Q: What does DFT (PBEsol) give for orthorhombic CdHgSeTe [Pmm2, #25]?
A: The volume of the unit cell (4 atoms) is 126.0 Å³.

Task: estimate the r2SCAN meta-GGA result for tetragonal ordered Sr0.5Ca0.5F2 [P4/nmm, #129].
Answer: volume of the unit cell (12 atoms) 171.1 Å³

Task: estimate the HSE06 hybrid DFT result for monoclinic Li8O16SSe3 [P2, #3].
Answer: cell volume V (28 atoms) 332.6 Å³

Q: What does HSE06 hybrid DFT give for hexagonal Na2SSe [P6_3mc, #186]?
A: The cell volume is 191.9 Å³ and the number of formula units Z is 2.

Q: What does r2SCAN+D3(BJ) give for TiZrPtS6 [P3m1]?
A: The cell volume is 181.6 Å³ and the number of formula units Z is 1.

Task: estimate the vdW-DF2 result for monoclinic F4V [P2_1/c, #14].
Answer: conventional cell volume 130.9 Å³ and number of formula units Z 2

Task: estimate the DFT (PBEsol) result for tetragonal Co2FeRuSc2Zr2 [I4mm, #107].
Answer: unit cell volume (16 atoms) 246.4 Å³

Task: estimate the r2SCAN meta-GGA result for triclinic CoGaNi2Se4 [P1, #1].
Answer: volume of the unit cell 166.5 Å³ and number of atoms in the cell 8